First-principles data

formula; symmetry; method; result; experimental value
amorphous Si68Y19La13 oxynitride with 29% N; -; a learned potential; "specific mass 3.730 g/cm3; atomic density (N) 74.279 atoms/nm³; mean coordination of the cations 4.882"; -
orthorhombic SrSb2Te4; Pnma; r²SCAN+rVV10; "volumetric mass density 5.86 g/cm3; energy relative to the most stable decomposition products 56 meV atom⁻¹; cohesive energy per atom 3.13 eV per atom"; -
γ′-Co3Ta; -; r²SCAN; "volumetric mass density 12.54 g/cm3; density of states at the Fermi level 0.67 per eV per atom"; density 12.25 g/cm³ (α, Cu3Au type, X-ray density, metastable phase, X-ray diffraction)
cubic caesium cobaltinitrite (Cs3Co(NO2)6); Fm-3; r²SCAN+rVV10; "volumetric mass density 3.62 g/cm3; energy relative to the most stable decomposition products 73 meV atom⁻¹; cohesive energy per atom 4.09 eV per atom"; -